First-principles data

Pt₂ZrIn (Fm-3m) by DFT-r2SCAN => unit cell volume 289.3 Å³, number of formula units Z 4
Pt2CdCu (P4mm) by DFT (LDA) => unit cell volume 58.72 Å³, number of atoms in the cell 4
ScBe₂ (P6/mmm) by DFT-PBE => volume of the unit cell 41.28 Å³, number of formula units Z 1, volume per atom 13.76 Å³
Zr2Ru3NiGe3 (Amm2) by MS1 => cell volume 277.8 Å³, number of formula units Z 2, volume per atom 15.44 Å³
Ca₃Pd₄Ge₄ (Immm) by DFT-r2SCAN => conventional cell volume 447.9 Å³, number of formula units Z 2, volume per atom 20.36 Å³
LaMg3Ir (P21/m) by r2SCAN+rVV10 => cell volume 230.8 Å³, number of formula units Z 2
SnPO3F (P21/c) by rVV10 => unit cell volume 359.3 Å³, number of formula units Z 4, volume per atom 14.97 Å³
C15 CaNi₂ by DFT-PBEsol => unit cell volume (24 atoms) 352.9 Å³, volume per atom 14.71 Å³
Fe₅Co₄Pt (P4/mmm) by EAM (force field) (remark: doubtful: it relaxed to a cell whose proportions differ from the given one's by over 8%) => volume of the conventional unit cell 114.9 Å³, number of formula units Z 1
Al₂NP (R3m) by PET-OMat-S (machine-learned potential) => volume of the conventional unit cell (hexagonal axes) 182.6 Å³, number of atoms in the cell 12, volume per atom 15.22 Å³
CaMgPd₂Ge₂ (P-3m1) by MS2 => cell volume V 112.5 Å³, number of formula units Z 1, volume per atom 18.74 Å³
Sc₆Pt₅Ge (P2/m) by DFT-r2SCAN => unit-cell volume 214.7 Å³, number of atoms in the cell 12, volume per atom 17.89 Å³
Mn₃Fe₃Sn₂N₂ (P-4m2) by PET-OMat-S (machine-learned potential) => conventional cell volume 121.4 Å³, number of formula units Z 1
Sr3Fe2SnO9 (P-3m1) by MACE-MPA-0 (machine-learned potential) => cell volume (15 atoms) 190.3 Å³, volume per atom 12.69 Å³
WNi3 (I4/mmm) by MACE-MPA-0 (machine-learned potential) => cell volume (8 atoms) 96.35 Å³
Au₄Ga₃Pb₃ (P3m1) by DFT-HSE06 => unit cell volume (Z = 1) 232.4 Å³
K₆TcF₁₂ (P-1) by DFT-r2SCAN => unit cell volume (19 atoms) 355.1 Å³
Sc₅PTe₄ (Immm) by DFT-r2SCAN => conventional cell volume (Z = 2) 482.7 Å³, volume per atom 24.14 Å³
Co₄GeSi₃ (P2₁) by DFT-PBEsol => unit-cell volume 186.6 Å³, number of formula units Z 2
CdCo₇B₁₆O₃₂ (C2) by r2SCANh => cell volume 890.4 Å³, number of formula units Z 2
Ir2RhAg (P3m1) by PET-OMat-S (machine-learned potential) => cell volume (4 atoms) 60.43 Å³, volume per atom 15.11 Å³
Rb₆O₂Te (P-31m) by r2SCAN+rVV10 => unit cell volume (Z = 1) 338.2 Å³
RuNi₂Si₆ (Immm) by PET-MAD-S 1.6 (machine-learned potential) => conventional cell volume 244.6 Å³, number of formula units Z 2
In₃Ga₄P₆As (R3m) by GFN1-xTB (tight binding) => cell volume V (hexagonal axes) 1004 Å³, number of atoms in the cell 42, volume per atom 23.90 Å³
AuInPtSn (F-43m) by DFT-PBE => volume of the conventional unit cell 324.5 Å³, number of formula units Z 4
LaYO₃ (P3m1) by DFT-PBE => unit-cell volume 76.72 Å³, number of formula units Z 1
SrSi₂ (P6/mmm) by DFT-r2SCAN => conventional cell volume 68.28 Å³, number of atoms in the cell 3, volume per atom 22.76 Å³
rhombohedral LaCoO₃ by DFT-PBE => volume of the unit cell (hexagonal axes) 342.4 Å³, number of formula units Z 6
Pt₃Cd (R-3m) by HSEsol+SOC => conventional cell volume (hexagonal axes) 186.3 Å³, number of formula units Z 3, volume per atom 15.53 Å³
WSeF₂ (P3) by r2SCAN+U+rVV10 => unit cell volume (Z = 18) 1266 Å³
hcp Ru (P63/mmc) by DFT-PBEsol => unit cell volume (2 atoms) 26.62 Å³, volume per atom 13.31 Å³
ZrTi (Pmma) by DFT-r2SCAN => unit cell volume 81.52 Å³, number of formula units Z 2